Simulation summary

- Tb2O(SeO3)2 in P42/ncm, (210) surface: r2SCAN surface energy 0.8 J/m²
- BaSi2 in P6/mmm: LDA lowest optical phonon at the zone centre (negative if imaginary) -80.86 cm⁻¹
- corundum (Al2O3), nearest-neighbor C_{Al}–La_{Al} pair: PBE0 (remark: C_Al–La_Al(+3) may not be converged; the host may rearrange around C_Al–La_Al(+3)) transition level above valence band (+3/+2) 0.48 eV
- C17H11BCl2F2N2O2 in P-1: r2SCAN+rVV10 shifted to the HSE06 gap theoretical onset above band gap 0.02 eV, onset of direct absorption at 10 per μm 2.25 eV, direct absorption at 589 nm 0.00 per μm, efficiency of an ideal solar cell 0.5 μm thick by direct absorption 10.7 %